We ran DFT (r2SCAN) on tetragonal Ni4Pt5Ti [P4/mmm, tetragonal] (remark: doubtful) and found that its volume of the conventional unit cell (Z = 1) is 135.5 Å³.
We ran TM on rhombohedral Hf3Mg2 [R-3m, rhombohedral] and found that its cell volume V (hexagonal axes) is 315.1 Å³ and its number of atoms in the cell is 15.
We ran optB86b-vdW on 1T-HfS2 and found that its unit cell volume (Z = 1) is 66.04 Å³.
When LaHfNbO6 [P-31c] is calculated with r2SCAN-L, the cell volume V is 256.5 Å³ and the number of formula units Z is 2.
We ran DFT (r2SCAN) on HfTa3C2As2 [P3m1] and found that its unit cell volume is 116.1 Å³ and its number of atoms in the cell is 8.
When trigonal As3Ga2In [P3m1, trigonal] is calculated with GFN1-xTB (tight binding), the cell volume (Z = 1) is 147.2 Å³.
We ran DFT (PBEsol) on orthorhombic GeHf2Si2V [Cmmm, orthorhombic] and found that its unit cell volume (12 atoms) is 190.3 Å³.
When tetragonal AlAu3Zr2 [P4/mmm, tetragonal] is calculated with DFT (PBEsol), the cell volume V is 107.1 Å³ and the number of atoms in the cell is 6.
We ran DFT (PBEsol) on CaF2-type NiSi2 and found that its unit-cell volume (12 atoms) is 156.5 Å³.
We ran DFT (r2SCAN) on orthorhombic H4LiY [Pban, orthorhombic] and found that its unit cell volume is 392.4 Å³, its number of atoms in the cell is 36 and its volume per atom is 10.90 Å³.
When CuGaSeS [I212121] is calculated with hybrid DFT (HSE06), the unit-cell volume (16 atoms) is 328.0 Å³.
When orthorhombic ordered Zr0.5Ti0.5O2 [Pmn21, orthorhombic] is calculated with rigid-ion Morse (force field), the unit cell volume is 231.5 Å³ and the number of atoms in the cell is 12.
When FeScRuO5 [P21/c] is calculated with r2SCAN+U, the cell volume (32 atoms) is 340.2 Å³ and the volume per atom is 10.63 Å³.
When orthorhombic Br5FrK4 [Immm, orthorhombic] is calculated with hybrid DFT (HSE06), the unit cell volume (Z = 2) is 809.1 Å³.
When hcp Lu is calculated with CHGNet 0.3.0 (machine-learned potential), the volume of the conventional unit cell (2 atoms) is 59.70 Å³ and the volume per atom is 29.85 Å³.
When monoclinic AsIn8P7 [Cm, monoclinic] is calculated with GFN1-xTB (tight binding), the unit-cell volume is 856.9 Å³, the number of formula units Z is 2 and the volume per atom is 26.78 Å³.
When orthorhombic Ge3Nb4SnZr4 [Amm2, orthorhombic] is calculated with DFT (PBEsol), the cell volume V (24 atoms) is 450.9 Å³.
When monoclinic Cs6GaSb4Tl [P21/m, monoclinic] is calculated with DFT (r2SCAN), the volume of the unit cell (24 atoms) is 1219 Å³.
When rhombohedral ordered AlP0.5Sb0.5 [R3m, rhombohedral] is calculated with DFT (PBEsol), the unit cell volume (hexagonal axes) is 294.1 Å³ and the number of atoms in the cell is 12.
We ran rev-vdW-DF2 on triclinic Bi2Se9Y4 [P-1, triclinic] and found that its unit-cell volume is 429.2 Å³ and its number of atoms in the cell is 15.
When orthorhombic CaRh2SrZn [Imm2, orthorhombic] is calculated with DFT (PBEsol), the volume of the conventional unit cell (Z = 2) is 206.9 Å³ and the volume per atom is 20.69 Å³.
When HfZrMoTiO8 [P222] is calculated with DFT (PBEsol), the unit cell volume (12 atoms) is 125.5 Å³ and the volume per atom is 10.46 Å³.
We ran DFT (PBE) on orthorhombic AgW [Pmma, orthorhombic] and found that its volume of the conventional unit cell is 66.63 Å³ and its number of formula units Z is 2.
When CeRhCd2In3 [P-4m2] is calculated with PET-OMat-S (machine-learned potential), the unit cell volume (Z = 1) is 167.5 Å³.